| formula | symmetry | method | result |
|---|---|---|---|
| rhombohedral Ba2SrZr2Nb2O12 | R-3m, no. 166 | DFT (PBEsol) | cell volume (hexagonal axes) 810.3 Å³; number of atoms in the cell 57 |
| eta-AuSn4 | Ccce, no. 68 | PET-MAD-S 1.6 (machine-learned potential) | cell volume (20 atoms) 511.6 Å³; volume per atom 25.58 Å³ |
| hexagonal Ga3NSe3 | P-62m, no. 189 | PBE+D3(BJ) | cell volume 195.8 Å³; number of atoms in the cell 7 |
| orthorhombic Al2B3N4As | Imm2, no. 44 | DFT (PBEsol) | cell volume (20 atoms) 181.1 Å³; volume per atom 9.055 Å³ |
| tetragonal Ba5CAs2 | I-42d, no. 122 | r2SCAN meta-GGA | cell volume 5068 Å³; number of atoms in the cell 128 |
| orthorhombic gallium aluminum antimonide GaAl2Sb3 | Cmc21, no. 36 | DFT (PBEsol) | cell volume (Z = 4) 694.7 Å³; volume per atom 28.94 Å³ |
| IrRhIn2 | Fm-3m | r2SCAN+SOC | cell volume 266.1 Å³; number of atoms in the cell 16 |
| tetragonal dysprosium zirconium antimonide DyZrSb | I4/mmm, no. 139 | r2SCAN+rVV10 | cell volume 299.6 Å³; number of atoms in the cell 12 |